Simulation summary

With r2SCAN meta-GGA, we obtain for SrAg2As2O7 (C2) a bulk modulus B of 59 GPa. Calculations on Bi2Ga6Rh8Ba (P4/nmm) with r2SCAN meta-GGA yield a bulk modulus B of 107 GPa. With MN12-SX, we obtain for K2Te (Fm-3m) (+4.5% uniaxial strain along [001]) a calculated band-gap energy of 2.12 eV. Calculations on Ga2TeSe4 (I4/m) (at 600 K) with r2SCAN+rVV10 yield a third-order force as a percentage of the second-order force for classical thermal displacements of 24, a percent of heat-carrying phonon scattering due to four-phonon processes of 14 and a percent of lattice heat conduction due to interband phonon tunneling of 5. With r2SCAN+rVV10, we obtain for BiMg2CaP (P3m1) a shear modulus G of 33.2 GPa, an elastic modulus of 81.4 GPa, a Poisson ratio (ν) of 0.22, a density ρ of 4.30 g/cm³, a B of 49.1 GPa and a universal elastic anisotropy index of 0.09. With HSE06 hybrid DFT, we obtain for Ti2Ca2BaO7 (I4/mmm) a calculated direct band gap of 3.54 eV. Calculations on the Zn(0001)/corundum-type Al2O3(01−12) interface with r2SCAN+rVV10 (remark: this method failed a lab check: a work of adhesion's change between two substrates) yield a work of separation W_sep of 0.72 J/m^2, an interfacial work of adhesion (bounded above by 2γ of the metal) of 0.72 J/m^2 and a contact angle of 76 degrees. Calculations on Cu2C (P-3m1) with r2SCAN meta-GGA yield a density ρ of 8.09 g/cm³, an energy above the convex hull of competing phases of 73 meV atom⁻¹, an atomisation energy per atom of 5.06 eV per atom and a DOS(EF) of 0.21 per eV per atom.